Computed values

LiThNS (P4/nmm, no. 129) was studied in r2SCAN, where its distance to the convex hull equals 34 meV/atom, its cohesive energy (E_coh) equals 5.77 eV/atom, its theoretical density equals 6.71 g cm⁻³ and its heat of formation with spin-orbit effects included equals -1.950 eV/atom.